{"formula": "ZrSiO4", "sg": "I41/amd", "xc": "r²SCAN+rVV10", "largest acousto-optic figure of merit for longitudinal sound [10⁻¹⁵ s³/kg]": 0.39, "largest Brillouin figure n⁷p²/ρv [10⁻⁹ m² s/kg]": 49.0, "change of the mean refractive index with pressure [10⁻³ per GPa]": -0.61, "largest stress-optic coefficient [per TPa]": 8.43}
{"formula": "MgCd2Te3", "sg": "Cc", "xc": "r²SCAN+rVV10", "largest acousto-optic figure of merit for longitudinal sound [10⁻¹⁵ s³/kg]": 8.80, "largest Brillouin figure n⁷p²/ρv [10⁻⁹ m² s/kg]": 25.0, "change of the mean refractive index with pressure [10⁻³ per GPa]": -2.54, "largest stress-optic coefficient [per TPa]": 46.18}
{"formula": "Sr(SCN)2", "sg": "C2/c", "xc": "r²SCAN+rVV10", "largest acousto-optic figure of merit for longitudinal sound [10⁻¹⁵ s³/kg]": 28.90, "largest Brillouin figure n⁷p²/ρv [10⁻⁹ m² s/kg]": 889.2, "change of the mean refractive index with pressure [10⁻³ per GPa]": 28.14, "largest stress-optic coefficient [per TPa]": 22.24}
{"formula": "Ca10(PO4)6Se", "sg": "P-3", "xc": "DFT-r2SCAN", "largest acousto-optic figure of merit for longitudinal sound [10⁻¹⁵ s³/kg]": 0.46, "largest Brillouin figure n⁷p²/ρv [10⁻⁹ m² s/kg]": 38.6, "change of the mean refractive index with pressure [10⁻³ per GPa]": 3.12, "largest stress-optic coefficient [per TPa]": 1.87}
{"formula": "SrHfO3", "sg": "Pnma", "xc": "r²SCAN+rVV10", "largest acousto-optic figure of merit for longitudinal sound [10⁻¹⁵ s³/kg]": 0.51, "largest Brillouin figure n⁷p²/ρv [10⁻⁹ m² s/kg]": 39.6, "change of the mean refractive index with pressure [10⁻³ per GPa]": 0.53, "largest stress-optic coefficient [per TPa]": 4.83}